First-principles data

[PBE] cubic cadmium magnesium aluminum oxide (CdMgAl₄O₈) (F4̄3m): cell volume = 578.6 Å³, number of formula units Z = 4, volume per atom = 10.33 Å³
[r2SCAN] TaNbW2Co8 (P3m1): cell volume = 144.4 Å³, number of formula units Z = 1
[GAM] RhSbSe (P213): cell volume = 255.7 Å³, number of formula units Z = 4
[rMS-RPBEl] trigonal silver hexafluorotitanate (P3̄1m): cell volume = 141.8 Å³, number of formula units Z = 1, volume per atom = 15.76 Å³
[HSE06] Li2ZnSnS3Se (P1): cell volume (Z = 1) = 178.0 Å³
[PBEsol] rhombohedral zirconium platinum nickel germanide (Zr₄Pt₃NiGe₄) (R3m): cell volume (hexagonal axes, Z = 3) = 666.9 Å³
[PBEsol] NiCuAl2 (Imm2): cell volume (8 atoms) = 101.5 Å³
[Stillinger-Weber (force field)] orthorhombic CdZn₃Se₃Te (Pmm2): cell volume = 203.0 Å³, number of formula units Z = 1
[PBEsol] tetragonal potassium gallium tin sulfide (KGaSnS₄) (I4̄): cell volume (Z = 2) = 389.0 Å³
[PBEsol] hexagonal yttrium titanium nitride (YTi₃N₄) (P6₃/mmc): cell volume = 164.5 Å³, number of formula units Z = 2
[r2SCAN] tetragonal iron tin sulfide (Fe₂SnS₄) (I4): cell volume (14 atoms) = 317.8 Å³, volume per atom = 22.70 Å³
[r2SCAN+rVV10] orthorhombic Li₂BiO₂I (Pmm2): cell volume (6 atoms) = 113.0 Å³